DFT results

TbPdGa (space group Pnma)
functional: r²SCAN
Ga quadrupolar coupling magnitude: 27.8 MHz
Ga NQR frequency ν_NQR (highest line): 13.9 MHz

ZrS2 (space group R-3m)
functional: r2SCAN+rVV10 shifted to the HSE06 gap
calculated absorption onset relative to the band gap: 0.95 eV
photon energy hν at the 10 per micron onset of direct absorption: 2.67 eV
α_dir(589 nm): 0.00 per μm
photovoltaic efficiency limit of a 0.5 μm film from direct optical transitions: 6.7 %

Ba2LaTaO6 (space group R-3)
functional: r2SCAN+SOC
spin splitting of the valence band: 0.00 meV
k-linear spin-splitting coefficient of the valence band: 0.00 eV Å
spin splitting of the conduction band: 0.00 meV
k-linear conduction-band spin-splitting coefficient: 0.00 eV Å

SrIn2NpF8 (space group Pmmm)
functional: r2SCAN+U
energy above the convex hull: 144 meV per atom
crystallographic density Dx: 5.52 g/cm³